Crystal & Space group & lab value & Theory & Result \\
\hline
LaNb$_{2}$Al$_{4}$ & I4/mmm, no. 139 & - & r²SCAN & energy above hull 64 meV/atom; cohesive energy 4.85 eV/atom; states at Fermi level 0.89 per eV per atom; unenhanced Sommerfeld coefficient 14.77 mJ/(mol K²); density 5.29 g/cm³ \\
Pd$_{6}$AgBi & P4/mmm, no. 123 & - & r²SCAN & energy above hull 9 meV/atom; cohesive energy 3.88 eV/atom; states at Fermi level 0.65 per eV per atom; unenhanced Sommerfeld coefficient 12.24 mJ/(mol K²); density 12.16 g/cm³; formation energy with spin-orbit coupling -0.124 eV/atom \\
Ti$_{4}$AuGeN$_{2}$ & P$\bar{6}$m2, no. 187 & - & r²SCAN & energy above hull 53 meV/atom; cohesive energy 5.71 eV/atom; states at Fermi level 0.43 per eV per atom; unenhanced Sommerfeld coefficient 8.00 mJ/(mol K²); density 7.79 g/cm³; formation energy with spin-orbit coupling -1.271 eV/atom \\
BaScGe & P4/nmm, no. 129 & - & r²SCAN & energy above hull 40 meV/atom; cohesive energy 4.02 eV/atom; states at Fermi level 0.40 per eV per atom; unenhanced Sommerfeld coefficient 2.85 mJ/(mol K²); density 4.75 g/cm³ \\
YMg$_{11}$Cu & C2/m, no. 12 & - & r²SCAN & energy above hull 22 meV/atom; cohesive energy 2.10 eV/atom; states at Fermi level 0.36 per eV per atom; unenhanced Sommerfeld coefficient 11.0 mJ/(mol K²); density 2.42 g/cm³ \\
Au$_{2}$AgGa & P4/mmm, no. 123 & - & r²SCAN & energy above hull 87 meV/atom; cohesive energy 3.20 eV/atom; states at Fermi level 0.30 per eV per atom; unenhanced Sommerfeld coefficient 2.84 mJ/(mol K²); density 13.9 g/cm³; formation energy with spin-orbit coupling -0.062 eV/atom \\
MoN & Pm-3m & MoN (hexagonal): density = 9.18 g/cm³ (theoretical (full) density) & r²SCAN & energy above hull 102 meV/atom; cohesive energy 5.65 eV/atom; states at Fermi level 0.38 per eV per atom; unenhanced Sommerfeld coefficient 1.82 mJ/(mol K²); density 7.98 g/cm³ \\
Ba$_{6}$Ni$_{25}$S$_{27}$ & Pm$\bar{3}$m, no. 221 & - & r²SCAN & energy above hull 41 meV/atom; cohesive energy 4.42 eV/atom; states at Fermi level 0.72 per eV per atom; unenhanced Sommerfeld coefficient 99.2 mJ/(mol K²); density 5.21 g/cm³ \\